formula, symmetry, system, method, remark, result
Fm-3m Ni(110) on P-62m NaO(10-10), -, -, r²SCAN+rVV10, -, minimum atom–atom distance between film and substrate 1.81 angstrom; interface dipole 2.89 eV
SrPtAu4, "P-6m2, no. 187", -, SevenNet-l3i5 (machine-learned potential), -, bulk modulus K 105 GPa
LaAgOS, P4/nmm, -, r²SCAN+SOC, -, intrinsic conductivity normalised by the relaxation time τ at 900 K 9.9e-05 ×10¹⁸ per Ω m s
Cu3TaTeSe3, R3m, -, r²SCAN, -, powder d_eff 11.4 pm/V; d_max for E(2ω) ∥ E(ω) 19.0 pm/V; Miller δ 0.052 pm/V
Li3Ag6In, "P21/m, no. 11", -, r²SCAN, -, modulus of rigidity 20 GPa; tensile modulus 55 GPa
Tl3Cu4USe6, P21/c, -, r²SCAN, -, average QTAIM charge of Tl 0.57 e; average QTAIM charge of Cu 0.36 e; average QTAIM charge of U 1.94 e; average QTAIM charge of Se -0.85 e
P42/nmc HfO2(001) on Amm2 BaTiO3(100), -, -, r²SCAN+rVV10, -, work of separation 1.65 J/m^2; minimum atom–atom distance between film and substrate 1.92 angstrom; interface dipole 0.704 eV
PdIn, "P213, no. 198", "(0 0 1) surface, t_film = 5.2 Å", TM, doubtful, DOS near E_F (about ±0.2 eV) 0.540 states/eV per atom
Hf4CoNi, "I422, no. 97", -, r²SCAN, -, plasma frequency 2.38 eV; root-mean-square Fermi velocity 2.57 ×10⁵ m/s; figure of merit ρ_0λ 24.1 ×10⁻¹⁶ Ω m²; minimum plasma energy ħω_p 2.28 eV; maximum plasma frequency 2.56 eV; resistivity scaling figure of merit ρλ for the best axis 20.3 ×10⁻¹⁶ Ω m²
Ba3CoRu2O9, "Cmcm, no. 63", for T = 600 K, r²SCAN+U, -, median mean free path of heat-carrying phonons 10 nm; median v_g of heat-carrying phonons 2.6 km s⁻¹; median phonon lifetime (heat-carrying modes) 3.6 ps
MgBe2S3, Cc, Be on Mg's site, r²SCAN with HSE06 band edges, -, luminescence band width at 300 K for capture of an electron by the defect with charge +1 0.60 eV
Ca2BiTaO6, Cmc21, -, r²SCAN, -, average second-order on-site IFC of Ca atoms 122 N/m; average second-order on-site IFC of Bi atoms 231 N/m; average second-order on-site IFC of Ta atoms 831 N/m; average second-order on-site IFC of O atoms 199 N/m
Mg15Bi, "P-6m2, no. 187", -, r²SCAN, -, density of states at the Fermi energy including spin-orbit interaction 0.37 per eV per atom
MgSc2Rh, "P4/mmm, no. 123", using the MgSc2Co cell parameters, r²SCAN, -, mean nearest-neighbor separation 2.877 angstrom; average Rh-site bond length (8 nearest neighbors) 2.772 angstrom
orthorhombic BiF3(010)/antiperovskite Na3OCl(100) interface, -, -, r²SCAN+rVV10, -, work of separation 1.47 J/m^2; minimum atom–atom distance between film and substrate 2.00 angstrom; interface dipole 1.44 eV
tetragonal MnIr(112)/cubic PbTe(110) interface, -, -, r²SCAN+rVV10, this method failed a lab check: work of separation, work of separation 2.00 J/m^2
Sr3Ti2ZrO9, "P-3m1, no. 164", (0001)-plane biaxial strain: +1.2%, HSE03, -, calculated smallest valence-to-conduction band gap at the same k-point 3.579 eV
Sc11Mg9Zn4, Cmmm, -, r²SCAN, -, number of 3d electrons per scandium atom in filled states 2.1; occupied Sc 3d band center relative to the Fermi level -1.06 eV; number of 3d electrons per zinc atom in filled states 9.9; occupied Zn 3d band center relative to the Fermi level -7.30 eV
CoSc2TiO6, "R3, no. 146", -, r²SCAN+U, -, modulus of rigidity 75.5 GPa; tensile modulus 199 GPa; Poisson's ratio ν 0.32; D_calc 4.41 g/cm³; bulk modulus 178 GPa; universal elastic anisotropy index 0.24
LiPaSnS4, "Imma, no. 74", -, r²SCAN+rVV10, -, number of 3p electrons per sulfur atom in filled states 4.5; band center ε_3p − E_VBM of occupied S states -2.92 eV
rhombohedral BiFeO3(11-20)/cubic GaAs(110) interface, -, -, r²SCAN+rVV10, -, minimum atom–atom distance between film and substrate 1.86 angstrom
Ir2CuGa, "Fm-3m, no. 225", using the Ir2CuAl cell parameters, MS0, -, DOS near E_F (about ±0.2 eV) 0.974 states/eV per atom; mean Fermi speed 3.823 10⁵ m/s
Ti5Si, R32, dilute La solute, r²SCAN, it replaces Si, solution energy referenced to the solute chemical potential at saturation 2.12 eV; volume change of the host lattice 17.6 Å³ per solute atom
Y2RuRhZn, "Imm2, no. 44", -, r²SCAN, -, avg. Im ε_inter for λ from 800 to 2500 nm 37